Simulation summary

[r²SCAN] Y2Co3Al (space group R-3m): volume = 16.8 Å³ per atom